First-principles data

Compound	Symmetry	Theory	Remark	Result	experimental value
CsRbCl2F2	I4mm	r²SCAN	-	convex hull distance ΔE<sub>hull</sub> 8 meV atom⁻¹; atomisation energy per atom 2.96 eV/atom; ρ 3.37 g cm⁻³	-
RhCs2Cl2F4	I4/mmm	r²SCAN	-	convex hull distance ΔE<sub>hull</sub> 7 meV atom⁻¹; atomisation energy per atom 3.58 eV/atom; ρ 4.10 g cm⁻³	-
Tl<sub>2</sub>SnVBr<sub>6</sub>	P2<sub>1</sub>/c	r2SCAN+U+rVV10	-	convex hull distance ΔE<sub>hull</sub> 41 meV atom⁻¹; ρ 5.69 g cm⁻³; heat of formation with spin-orbit effects included -0.927 eV/atom	-
TlCeCuS<sub>3</sub>	Cmcm	r²SCAN	-	convex hull distance ΔE<sub>hull</sub> 0.0 meV atom⁻¹; atomisation energy per atom 4.43 eV/atom; ρ 5.74 g cm⁻³; heat of formation with spin-orbit effects included -1.267 eV/atom	-
NaUO2Cl2	Amm2	r2SCAN+U	-	convex hull distance ΔE<sub>hull</sub> 32 meV atom⁻¹; ρ 4.24 g cm⁻³	-
Te2Se	R3m	r2SCAN+rVV10	-	convex hull distance ΔE<sub>hull</sub> 61 meV atom⁻¹; atomisation energy per atom 2.53 eV/atom; ρ 5.98 g cm⁻³; heat of formation with spin-orbit effects included 0.052 eV/atom	-
Rb<sub>2</sub>PaPu<sub>2</sub>Se<sub>6</sub>	C2/m	r2SCAN+rVV10	-	convex hull distance ΔE<sub>hull</sub> 14 meV atom⁻¹; atomisation energy per atom 4.69 eV/atom; ρ 6.02 g cm⁻³; heat of formation with spin-orbit effects included -1.751 eV/atom	-
RbScCr<sub>2</sub>O<sub>8</sub>	C2/m	r²SCAN	-	convex hull distance ΔE<sub>hull</sub> 0.0 meV atom⁻¹; atomisation energy per atom 5.25 eV/atom; ρ 2.94 g cm⁻³	-
RbH<sub>3</sub>As<sub>4</sub>O<sub>12</sub>	P1	r²SCAN	-	convex hull distance ΔE<sub>hull</sub> 0.0 meV atom⁻¹; atomisation energy per atom 3.99 eV/atom; ρ 3.81 g cm⁻³	-
Cs<sub>2</sub>RbPaO<sub>4</sub>	P2/m	r²SCAN	-	convex hull distance ΔE<sub>hull</sub> 7 meV atom⁻¹; atomisation energy per atom 5.05 eV/atom; ρ 6.11 g cm⁻³; heat of formation with spin-orbit effects included -2.579 eV/atom	-
RaEu<sub>2</sub>F<sub>8</sub>	C2/m	r²SCAN	-	convex hull distance ΔE<sub>hull</sub> 0.0 meV atom⁻¹; atomisation energy per atom 5.22 eV/atom; ρ 6.80 g cm⁻³; heat of formation with spin-orbit effects included -4.065 eV/atom	-
NiV<sub>2</sub>O<sub>6</sub>	P-31m	r2SCAN+U	-	convex hull distance ΔE<sub>hull</sub> 90 meV atom⁻¹; ρ 4.83 g cm⁻³	-
Ca<sub>6</sub>Sn<sub>2</sub>NH	Fm-3m	r²SCAN	-	convex hull distance ΔE<sub>hull</sub> 0.0 meV atom⁻¹; atomisation energy per atom 3.54 eV/atom; ρ 3.46 g cm⁻³; heat of formation with spin-orbit effects included -0.924 eV/atom	-
ScAl<sub>3</sub>C<sub>3</sub>	P6<sub>3</sub>/mmc	r²SCAN	-	convex hull distance ΔE<sub>hull</sub> 0.0 meV atom⁻¹; atomisation energy per atom 5.87 eV/atom; ρ 3.32 g cm⁻³	-
K<sub>3</sub>Ho<sub>2</sub>ScTe<sub>6</sub>	C2/m	r2SCAN+rVV10	4f levels left out	convex hull distance ΔE<sub>hull</sub> 4 meV atom⁻¹; ρ 5.17 g cm⁻³; heat of formation with spin-orbit effects included -1.576 eV/atom	-
BaDyFe<sub>4</sub>O<sub>7</sub>	P1	r2SCAN+U	4f levels left out	convex hull distance ΔE<sub>hull</sub> 50 meV atom⁻¹; ρ 5.85 g cm⁻³; non-4f contribution to the total magnetic moment 1 μB per formula unit	-
Tl3ScS3	P21/m	r2SCAN+rVV10	-	convex hull distance ΔE<sub>hull</sub> 0.0 meV atom⁻¹; atomisation energy per atom 4.03 eV/atom; ρ 6.85 g cm⁻³; heat of formation with spin-orbit effects included -1.052 eV/atom	-
NaGe	P2<sub>1</sub>/c	r²SCAN	-	convex hull distance ΔE<sub>hull</sub> 0.0 meV atom⁻¹; atomisation energy per atom 2.69 eV/atom; ρ 3.16 g cm⁻³	density = 3.14 g/cm³ (monoclinic, X-ray density)
MnMg2LuH8	P-3m1	r²SCAN	-	convex hull distance ΔE<sub>hull</sub> 37 meV atom⁻¹; atomisation energy per atom 2.84 eV/atom; ρ 4.84 g cm⁻³	-
lecontite (NH<sub>4</sub>NaSO<sub>4</sub>·2H<sub>2</sub>O)	-	r2SCAN+rVV10	-	convex hull distance ΔE<sub>hull</sub> 1 meV atom⁻¹; atomisation energy per atom 3.83 eV/atom; ρ 1.83 g cm⁻³	density = 1.745 g/cm³ (lecontite, phase I, 298 K)
Sr<sub>5</sub>Al<sub>2</sub>Bi<sub>6</sub>	Pbam	r2SCAN+rVV10	-	convex hull distance ΔE<sub>hull</sub> 0.0 meV atom⁻¹; atomisation energy per atom 3.32 eV/atom; ρ 6.48 g cm⁻³; heat of formation with spin-orbit effects included -0.808 eV/atom	-
Fe<sub>8</sub>O<sub>9</sub>	P-1	r2SCAN+U	-	convex hull distance ΔE<sub>hull</sub> 46 meV atom⁻¹; ρ 5.47 g cm⁻³	-
NaSr<sub>3</sub>MoO<sub>6</sub>	C2/c	r2SCAN+U	-	convex hull distance ΔE<sub>hull</sub> 0.0 meV atom⁻¹; ρ 5.03 g cm⁻³	-
MgTeO<sub>4</sub>	P2/c	r²SCAN	-	convex hull distance ΔE<sub>hull</sub> 0.0 meV atom⁻¹; atomisation energy per atom 4.33 eV/atom; ρ 5.43 g cm⁻³; heat of formation with spin-orbit effects included -1.763 eV/atom	-